r2SCAN with spin–orbit coupling run on CsK₂Ho(PO₄)₂ (P3̄m1), conduction electrons finished: maximum PF/τ at 300 K with a Seebeck coefficient of at least 100 μV/K in magnitude = 2.8 ×10¹⁰ W/(m K² s), maximum PF/τ at 600 K with a Seebeck coefficient of at least 100 μV/K in magnitude = 10 ×10¹⁰ W/(m K² s)